{"formula": "CuCs2ICl6", "sg": "I4/mmm, tetragonal", "xc": "r2SCAN+rVV10", "occupation n_3p per Cl atom": 5.5, "DOS-weighted average of E − E_VBM over occupied Cl 3p states [eV]": -2.42}
{"formula": "ruthenium (0001) on a hafnium germanate (001) (scheelite type) substrate", "xc": "r2SCAN+rVV10", "film–substrate separation [Å]": 1.49}